r²SCAN predicts that Al1 Au6 Ga2 [#12] has a L* of 89, an a* value of 0.00, a b* (CIELAB color) of 4 and a CIELAB chroma C* of 4.
PET-MAD-S 1.6 (machine-learned potential) predicts that SrMg2InGe [I4mm] (remark: without LO-TO splitting) has an ω_max(Γ) of 268 1/cm.